Computed values

Nd3MnAlS7 (P63, hexagonal) was studied in DFT-r2SCAN, where its mean on site force constant (Nd) equals 118 N/m, its mean on site force constant (Mn) equals 76 N/m, its mean on site force constant (Al) equals 216 N/m and its mean on site force constant (S) equals 117 N/m. Ba2Sc2O5 (Ima2, orthorhombic) was studied in DFT-r2SCAN, where its mean on site force constant (Ba) equals 120 N/m, its mean on site force constant (Sc) equals 276 N/m and its mean on site force constant (O) equals 142 N/m. Mn3TeO6 (R-3, rhombohedral) was studied in r2SCAN+U, where its mean on site force constant (Mn) equals 136 N/m, its mean on site force constant (Te) equals 729 N/m and its mean on site force constant (O) equals 203 N/m. Within DFT-r2SCAN, Mn3CrS6 (R-3, rhombohedral) is found to have a mean on site force constant (Mn) of 132 N/m, a mean on site force constant (Cr) of 128 N/m and a mean on site force constant (S) of 101 N/m.